Simulation summary

formula	space group	theory	formation energy [eV per atom]	observed
hexagonal Pd2Si	-	PBEsol	-0.76	formation enthalpy -240 kJ/mol, or -0.828 eV/atom (298 K)
Mn3Pt4Ga	I4/mmm, #139	r2SCAN	-0.73	-
Ta2NbSnSe8	Pmm2, #25	rev-vdW-DF2	-0.59	-
Rb3La3S3Te2Se	Cm, #8	r2SCAN+SOC	-2.02	-
ScAgAl	P-6m2, #187	r2SCAN	-0.40	-
tetragonal Fe2B	I4/mcm, #140	r2SCAN	-0.24	formation enthalpy -71.13 kJ/mol (298 K)
NaEuTi2O6	Pmn2_1, #31	r2SCAN	-3.14	-
Cs3RbTl2I6	C2/m, #12	r2SCAN+rVV10	-1.39	-
CrP4	C2/c, #15	rVV10	-0.24	-
TaW3S7Te	P3m1, #156	rVV10	-0.81	-
La3Rh8Sn	R3m, #160	r2SCAN	-0.58	-
Ca4PdPt3	P4/mmm	r2SCAN	-0.87	-